Simulation summary

Q: What does r²SCAN + spin-orbit coupling give for VFe6Sn (#123)?
A: The magnetic anisotropy energy (MAE) is 0.056 meV per magnetic atom, the magnetic hardness parameter κ is 0.59, the upper limit of the energy product is 433 kJ/m³ and the spin magnetisation is 1.47 T.